First-principles data

DFT-r2SCAN predicts that ScHf₂Al₂ (P4/mbm, no. 127) has a modulus of rigidity of 72.0 GPa, a tensile modulus of 176 GPa, a Poisson's ratio of 0.23, a theoretical density of 7.53 g/cc, a modulus of hydrostatic compression of 107 GPa and a universal anisotropic index of 0.75.